Within HSE, Cr2In (space group #139) is found to have a density of electronic states g(E) within roughly 0.2 eV on either side of the Fermi level of 0.470 states/eV per atom, an average electron speed at the Fermi level of 5.236 10⁵ m/s, a Voigt–Reuss–Hill shear modulus of 110.8 GPa, a Hill-averaged Young's modulus of 275.4 GPa, an elastic stiffness c11 of 348.3 GPa and an elastic stiffness c12 of 100.2 GPa.
VRh4Pt4 (space group #139) was studied in GGA-PBEsol, where its density of electronic states g(E) within roughly 0.2 eV on either side of the Fermi level equals 0.862 states/eV per atom.
Within LDA, ZrMoN (space group #31) is found to have a density of electronic states g(E) within roughly 0.2 eV on either side of the Fermi level of 0.572 states/eV per atom.
Within LDA (VWN), Y3Te2Se (space group #164) is found to have a density of electronic states g(E) within roughly 0.2 eV on either side of the Fermi level of 0.627 states/eV per atom.
Within PBEsol+D3, SrMgAl2Ge2 (space group P-3m1) is found to have a density of electronic states g(E) within roughly 0.2 eV on either side of the Fermi level of 0.294 states/eV per atom.
Zn7P (space group #225) (in the Cu7P lattice) was studied in GGA-PBEsol, where its density of electronic states g(E) within roughly 0.2 eV on either side of the Fermi level equals 0.260 states/eV per atom.
Within MS1, TiFeAs (space group #189) (remark: doubtful: a missing or small moment may come from starting with too little spin, or none) is found to have a density of electronic states g(E) within roughly 0.2 eV on either side of the Fermi level of 0.696 states/eV per atom.
lanthanum(II) bromide (LaBr2) (space group #160) ((0001)-plane biaxial strain: +1.2%) was studied in rVV10 (remark: doubtful: the average over energy may be far from the value at the Fermi level itself, and can even change the other way), where its density of electronic states g(E) within roughly 0.2 eV on either side of the Fermi level equals 1.541 states/eV per atom.
Within MS1, AuIn2 (space group #225) (-0.8% axial strain in the [111] direction) is found to have a density of electronic states g(E) within roughly 0.2 eV on either side of the Fermi level of 0.326 states/eV per atom, an average electron speed at the Fermi level of 11.89 10⁵ m/s, an elastic strain energy of -0.246 meV atom⁻¹ and a uniaxial stress (tension positive) of -0.012 GPa.
Hf2NbS3Te3 (space group #156) ((0001)-plane biaxial strain: -3%) was studied in HSE12, where its density of electronic states g(E) within roughly 0.2 eV on either side of the Fermi level equals 0.299 states/eV per atom.
Within r2SCAN+rVV10, Mo3Ru3AgAl (space group #25) (strained +3% in shear between [010] and [001]) is found to have a density of electronic states g(E) within roughly 0.2 eV on either side of the Fermi level of 0.892 states/eV per atom, an elastic strain energy of 2.135 meV atom⁻¹ and a stress in shear of 1.524 GPa.
SnZrS3Te (space group #156) was studied in LAK, where its density of electronic states g(E) within roughly 0.2 eV on either side of the Fermi level equals 0.253 states/eV per atom.